Q: What does r²SCAN+rVV10 give for monolayer ZrSe₃ stacked on monolayer Cu₂WS₄?
A: The interlayer adhesion energy is 13.3 meV Å⁻², the interlayer spacing is 3.39 Å and the interfacial dipole is -0.0705 eV.

Task: estimate the r²SCAN+rVV10 result for Li₂S·5H₂O (#63).
Answer: ΔE_hull 0.0 meV per atom, E_coh per atom 3.60 eV per atom and density ρ 1.57 g/cc

Q: What does DFT (r2SCAN) give for Ti₃MoB₄(012) (#6) (remark: on the TiMoB2 side of (012), next to Mo)?
A: The ΔE‡_diss(H₂*, r²SCAN) is 0.09 eV and the transition-state (TS) energy for H₂ splitting at the r2SCAN level is -0.52 eV.

Task: estimate the DFT (r2SCAN) result for LaSm₂Th₄N₇ (#166).
Answer: difference in reflectivity between polarization directions at a wavelength of 633 nm 16 points and red-green coordinate a* minus yellow-blue coordinate b* 51

Task: estimate the DFT (r2SCAN) result for ordered Cs₀.₇₅Na₀.₂₅Pb (#63).
Answer: ΔE_hull 0.0 meV per atom, E_coh per atom 2.20 eV per atom, density ρ 5.72 g/cc and formation energy per atom including spin-orbit coupling -0.422 eV per atom

Q: What does DFT (r2SCAN) give for Cu₂PdAsSe₄ (#82)?
A: The absorption cross section per particle volume (C_abs/V) for a small sphere immersed in water, 400 to 700 nm is 19 μm²/μm³ and the absorption cross section per particle volume (C_abs/V) for a small sphere immersed in water, 700 to 1350 nm is 13 μm²/μm³.

Q: What does r²SCAN+rVV10 give for GdOBr (#129)?
A: The F_vib(50 K) is 41 meV per atom, the F_vib(100 K) is 37 meV per atom, the F_vib(200 K) is 19 meV per atom, the F_vib(298 K) is -9 meV per atom, the F_vib(600 K) is -136 meV per atom and the F_vib(1000 K) is -361 meV per atom.

Q: What does DFT (r2SCAN) give for Cs₃AuSi₄ (#59) (at 300 kelvin)?
A: The median group velocity vg of the heat carriers in the most thermally resistive direction is 1.0 km/s and the median heat-carrier lifetime in the least thermally conductive direction is 22 ps.

Q: What does PBEsol+DMFT give for CoAl₂SeO₈ (#65) (in the unit cell of CoAl₂TeO₈)?
A: The maximum PM-phase persistent d-shell moment is 0.997 μ_B and the largest instantaneous d-shell magnetic moment is 1.547 μ_B.

Q: What does hybrid DFT (HSE06) give for inverse spinel CuGa₂O₄ (#91)?
A: The calculated bandgap energy is 3.5 eV.
Measurements on CuGa2O4 (amorphous) find an optical gap of 3.59 eV (film, as-deposited by RF sputtering, not crystallized, Tauc plot).

Q: What does HSE06 + spin-orbit coupling give for conduction electrons in Cd₃Te₂Se (#9)?
A: The 300 K Seebeck coefficient when doped to 1e+18 carriers per cubic centimeter is -206 μV/K and the 300 K Seebeck coefficient when doped to 1e+19 carriers per cubic centimeter is -68 μV/K.

Task: estimate the DFT (r2SCAN) result for Mg₅In₆Al (#71).
Answer: elastic constant C44 14.1 GPa, elastic constant C55 20.2 GPa and elastic constant C66 14.1 GPa